DFT results

| compound | space group | functional | result |
|---|---|---|---|
| ZnSnP2 | Aem2, no. 39 | PET-OMat-S (machine-learned potential) | volume of the conventional unit cell (32 atoms) 744.9 Å³ |
| TiAsTe4 | Cm | vdW-DF-cx | unit cell volume 634.3 Å³; number of formula units Z 4 |
| Mg2Ir2Sn | Immm, no. 71 | r²SCAN | unit cell volume 181.7 Å³; number of atoms in the cell 10 |
| Sn2GeC | Cm | PBEsol | volume of the unit cell (8 atoms) 149.5 Å³ |
| tetrataenite (NiFe) | - | PBE | cell volume (Z = 1) 22.77 Å³ |
| NaNiCl3 | R-3, no. 148 | r²SCAN | unit-cell volume (hexagonal axes, Z = 6) 633.4 Å³; volume per atom 21.11 Å³ |
| beta-SiC | - | PBE | volume of the conventional unit cell (8 atoms) 85.08 Å³; volume per atom 10.63 Å³ |
| K5O2Br | Cmcm, no. 63 | r2SCAN+rVV10 | volume of the unit cell 924.2 Å³; number of formula units Z 4 |